First-principles data

We ran HSE06+D3 on AuPO2 (Pm) and found that its unit cell volume (4 atoms) is 61.99 Å³.
We ran GGA-PBEsol on HfSn3S8 (R-3m) and found that its cell volume (hexagonal axes, Z = 3) is 826.6 Å³ and its volume per atom is 22.96 Å³.
We ran r²SCAN on ThPt2Zn4 (I4/mmm) and found that its cell volume (Z = 2) is 232.7 Å³.
When orthorhombic neodymium orthoferrite is calculated with optB88-vdW, the conventional cell volume (20 atoms) is 239.8 Å³.
When Mn3Co3Ga2N2 (Pmmm) is calculated with GGA-PBEsol, the cell volume V is 101.4 Å³ and the number of formula units Z is 1.
We ran SevenNet-0 (machine-learned potential) on MoNi4 (I4/m) and found that its cell volume is 117.1 Å³ and its number of atoms in the cell is 10.
When AlSb (F-43m) is calculated with SCAN, the conventional cell volume (8 atoms) is 235.2 Å³.
When Sn2SiGeO8 (I-4m2) is calculated with LDA, the conventional cell volume is 263.4 Å³, the number of formula units Z is 2 and the volume per atom is 10.97 Å³.
We ran GGA-PBEsol on Pd2Sn3 (P-3m1) and found that its conventional cell volume is 105.0 Å³, its number of formula units Z is 1 and its volume per atom is 21.00 Å³.
We ran r²SCAN on Zr2TaRu (Imm2) and found that its cell volume V is 150.1 Å³ and its number of formula units Z is 2.
When VSnS2Se2 (P-3m1) is calculated with rVV10, the unit cell volume (Z = 1) is 134.7 Å³.
We ran r2SCAN+rVV10 on Re2Te3S (P-1) and found that its unit cell volume is 287.9 Å³ and its number of atoms in the cell is 12.
We ran r²SCAN on CaPdSn2 (Cmcm) and found that its cell volume V (16 atoms) is 372.0 Å³.
We ran PW91 on Ni3Sn2Sb2 (C2/m) and found that its unit cell volume is 265.8 Å³ and its number of formula units Z is 2.
We ran GGA-PBEsol on Ga2AlPAs2 (P3m1) and found that its cell volume (Z = 1) is 131.2 Å³.
We ran r²SCAN on Ti4NbCN4 (P63mc) and found that its unit cell volume is 196.6 Å³ and its number of formula units Z is 2.